DFT results

C₁₄H₁₈Br₂At₂N₂ (space group P1̄) / HSE06 hybrid DFT (remark: doubtful: it includes the strain energy of another functional's geometry) / enthalpy of formation -0.18 eV atom⁻¹
LiSrP3O9 (space group P-1) / r2SCAN meta-GGA / electric field gradient (EFG) Vzz at lithium nuclei -0.086 ×10²¹ V/m² / (Vxx − Vyy)/Vzz at the Li site 0.66 / Li quadrupolar coupling magnitude 0.083 MHz / maximum lithium nuclear quadrupole resonance (NQR) frequency 0.044 MHz / electric field gradient (EFG) Vzz at strontium nuclei 7.58 ×10²¹ V/m² / (Vxx − Vyy)/Vzz at the Sr site 0.22
GaSiTe₃ (space group C2/m) / r2SCAN + spin-orbit coupling / valence-band spin splitting Δv 0.00 meV / VB spin-splitting coefficient α 0.00 eV Å / spin-orbit-induced spin splitting in the conduction band 0.00 meV / SOC-induced spin-splitting parameter α (conduction band) 0.00 eV Å
Sr₆SnO₈ (space group Fm3̄m), conduction-band electrons / HSE06 + spin-orbit coupling / S (300 K, doping 1e+18 cm⁻³) -376 uV/K / S (300 K, doping 1e+19 cm⁻³) -188 uV/K / S (300 K, doping 1e+20 cm⁻³) -56 uV/K
Mg₂InO₄ (space group I4/mmm) / r2SCAN meta-GGA / enthalpy of formation -1.61 eV atom⁻¹
1L-ZrS₃/1L-WSeS / r2SCAN+rVV10 / areal binding energy 17.5 meV Å⁻² / d_int 3.34 angstrom / interface dipole Δ 0.0154 eV
CaRhSi (space group P4/nmm) / r2SCAN meta-GGA / incompressibility 77 GPa
I4/mmm MoSi2(001) on Fm-3m TaN(100), fit 2 / r2SCAN+rVV10 / ideal work of separation (W_sep) 2.60 J/m² / shortest film–substrate distance 2.54 angstrom / work function of the film minus that of the substrate 1.45 eV